DFT results

According to r²SCAN, Sr3Pt2Sn7 in Cmmm, #65 has a unscreened plasma energy of free electrons of 4.29 eV, a least unscreened plasma energy over polarisations of 2.79 eV, a lowest plasmon of 12.29 eV, a plasmonic quality −ε1/ε2 at 633 nm of 0.36, a sunlight absorbed by an opaque piece of 39 % and a daylight through a 10 nm film of 29 %.

According to r²SCAN, Pd2PtCu5 in I4/mmm, #139 has a unscreened plasma energy of free electrons of 5.74 eV, a least unscreened plasma energy over polarisations of 5.62 eV, a plasmonic quality −ε1/ε2 at 633 nm of 0.65, a sunlight absorbed by an opaque piece of 33 %, a daylight through a 10 nm film of 27 % and a width of hyperbolic range of 0.00 eV.

At the r²SCAN level, SrPdP2 in Cmcm shows a unscreened plasma energy of free electrons of 4.56 eV, a least unscreened plasma energy over polarisations of 2.53 eV, a lowest plasmon of 15.17 eV, a plasmonic quality −ε1/ε2 at 633 nm of 0.55 and a sunlight absorbed by an opaque piece of 43 %.

At the r2SCAN+rVV10 level, Sn6SbTe3S2 in C2/m, #12 shows a unscreened plasma energy of free electrons of 3.33 eV, a least unscreened plasma energy over polarisations of 3.13 eV, a lowest plasmon of 15.24 eV, a plasmonic quality −ε1/ε2 at 633 nm of 0.11, a sunlight absorbed by an opaque piece of 36 % and a daylight through a 10 nm film of 11 %.

At the r²SCAN level, Ca2Y3S6 in C2/m, #12 shows a unscreened plasma energy of free electrons of 2.82 eV, a least unscreened plasma energy over polarisations of 2.62 eV, a lowest plasmon of 1.29 eV, a width of clear window above plasmon of 2.18 eV, a sunlight absorbed by an opaque piece of 73 % and a daylight through a 10 nm film of 93 %.

At the r2SCAN+rVV10 level, CaSb3 in C2/m, #12 shows a unscreened plasma energy of free electrons of 2.50 eV, a least unscreened plasma energy over polarisations of 1.43 eV, a lowest plasmon of 14.32 eV, a sunlight absorbed by an opaque piece of 49 %, a daylight through a 10 nm film of 15 % and a width of hyperbolic range of 0.04 eV.

At the r²SCAN level, Ca3PdZn3 in C2/m shows a unscreened plasma energy of free electrons of 3.72 eV, a least unscreened plasma energy over polarisations of 2.67 eV, a lowest plasmon of 10.95 eV, a plasmonic quality −ε1/ε2 at 633 nm of 1.1, a sunlight absorbed by an opaque piece of 29 % and a daylight through a 10 nm film of 40 %.

According to r²SCAN, CaCu9Ge4 in I4/mcm has a unscreened plasma energy of free electrons of 3.46 eV, a least unscreened plasma energy over polarisations of 3.32 eV, a lowest plasmon of 15.69 eV, a plasmonic quality −ε1/ε2 at 633 nm of 0.30, a sunlight absorbed by an opaque piece of 37 % and a daylight through a 10 nm film of 19 %.

According to r²SCAN, CrCo2Os in Cmcm, #63 has a unscreened plasma energy of free electrons of 3.66 eV, a least unscreened plasma energy over polarisations of 2.85 eV, a lowest plasmon of 22.86 eV, a sunlight absorbed by an opaque piece of 34 %, a daylight through a 10 nm film of 7 % and a width of hyperbolic range of 0.00 eV.

According to r²SCAN, Sr2MgIn8 in P4/mmm, #123 has a unscreened plasma energy of free electrons of 5.50 eV, a least unscreened plasma energy over polarisations of 5.40 eV, a lowest plasmon of 11.07 eV, a plasmonic quality −ε1/ε2 at 633 nm of 1.5, a sunlight absorbed by an opaque piece of 19 % and a daylight through a 10 nm film of 24 %.

According to r²SCAN, RuZn3 in I4/mmm, #139 has a unscreened plasma energy of free electrons of 3.37 eV, a least unscreened plasma energy over polarisations of 3.03 eV, a lowest plasmon of 15.49 eV, a sunlight absorbed by an opaque piece of 49 %, a daylight through a 10 nm film of 26 % and a width of hyperbolic range of 0.00 eV.

According to r²SCAN, Zr2Zn3Al in Pmm2, #25 has a unscreened plasma energy of free electrons of 3.58 eV, a least unscreened plasma energy over polarisations of 3.09 eV, a lowest plasmon of 15.63 eV, a sunlight absorbed by an opaque piece of 49 %, a daylight through a 10 nm film of 28 % and a width of hyperbolic range of 0.00 eV.

According to r²SCAN, La2Zn4Ga3Al in P-4m2, #115 has a unscreened plasma energy of free electrons of 4.76 eV, a least unscreened plasma energy over polarisations of 4.02 eV, a lowest plasmon of 13.43 eV, a sunlight absorbed by an opaque piece of 41 %, a daylight through a 10 nm film of 19 % and a width of hyperbolic range of 0.00 eV.

At the r²SCAN level, LaYZn2Ge2 in P63/mmc, #194 shows a unscreened plasma energy of free electrons of 2.33 eV, a least unscreened plasma energy over polarisations of 1.91 eV, a lowest plasmon of 14.21 eV, an interband onset of 0.46 eV, a sunlight absorbed by an opaque piece of 50 % and a daylight through a 10 nm film of 26 %.

According to r²SCAN, Ba2SrSbO6 in Fm-3m has a unscreened plasma energy of free electrons of 1.47 eV, a lowest plasmon of 1.05 eV, a width of clear window above plasmon of 0.00 eV, a sunlight absorbed by an opaque piece of 88 %, a daylight through a 10 nm film of 98 % and a mean interband ε2 from 800 to 2500 nm of 1.9.

At the r²SCAN level, NbGaSi in Cmcm, #63 shows a unscreened plasma energy of free electrons of 3.36 eV, a least unscreened plasma energy over polarisations of 2.59 eV, a lowest plasmon of 18.81 eV, a sunlight absorbed by an opaque piece of 50 %, a daylight through a 10 nm film of 19 % and a width of hyperbolic range of 0.06 eV.

At the r²SCAN level, Y2Pt6B in P-3m1 shows a unscreened plasma energy of free electrons of 3.48 eV, a least unscreened plasma energy over polarisations of 2.54 eV, a lowest plasmon of 12.64 eV, an interband onset of 0.32 eV, a sunlight absorbed by an opaque piece of 46 % and a daylight through a 10 nm film of 22 %.

At the r²SCAN level, ZrPt5Sb in P4/mmm, #123 shows a unscreened plasma energy of free electrons of 3.16 eV, a least unscreened plasma energy over polarisations of 3.05 eV, a sunlight absorbed by an opaque piece of 41 %, a daylight through a 10 nm film of 10 % and a mean interband ε2 from 800 to 2500 nm of 36.

At the r²SCAN level, La4IrGa12 in Im-3m, #229 shows a unscreened plasma energy of free electrons of 3.59 eV, a lowest plasmon of 13.76 eV, a plasmonic quality −ε1/ε2 at 633 nm of 0.17, a sunlight absorbed by an opaque piece of 35 %, a daylight through a 10 nm film of 16 % and a mean interband ε2 from 800 to 2500 nm of 48.

According to r²SCAN, Ti3Ir2In3 in P-62m has a unscreened plasma energy of free electrons of 2.07 eV, a least unscreened plasma energy over polarisations of 1.66 eV, a lowest plasmon of 13.83 eV, a plasmonic quality −ε1/ε2 at 633 nm of 0.06, a sunlight absorbed by an opaque piece of 41 % and a daylight through a 10 nm film of 20 %.

According to r²SCAN, BaMgNiGa2 in P4/mmm, #123 has a unscreened plasma energy of free electrons of 2.87 eV, a least unscreened plasma energy over polarisations of 2.64 eV, a lowest plasmon of 11.44 eV, a sunlight absorbed by an opaque piece of 46 %, a daylight through a 10 nm film of 18 % and a width of hyperbolic range of 0.00 eV.

According to r²SCAN, Sc2VC2 in C2/c, #15 has a unscreened plasma energy of free electrons of 2.56 eV, a least unscreened plasma energy over polarisations of 2.21 eV, a lowest plasmon of 13.79 eV, a sunlight absorbed by an opaque piece of 55 %, a daylight through a 10 nm film of 40 % and a width of hyperbolic range of 0.00 eV.

At the r²SCAN level, Ta4AlB in P4/mcc, #124 shows a unscreened plasma energy of free electrons of 3.76 eV, a least unscreened plasma energy over polarisations of 3.00 eV, a lowest plasmon of 21.20 eV, a sunlight absorbed by an opaque piece of 45 %, a daylight through a 10 nm film of 17 % and a width of hyperbolic range of 0.00 eV.

At the r²SCAN level, AgZn2Ga8 in C2/m, #12 shows a unscreened plasma energy of free electrons of 6.02 eV, a least unscreened plasma energy over polarisations of 4.96 eV, a lowest plasmon of 13.21 eV, a plasmonic quality −ε1/ε2 at 633 nm of 0.74, a sunlight absorbed by an opaque piece of 23 % and a daylight through a 10 nm film of 12 %.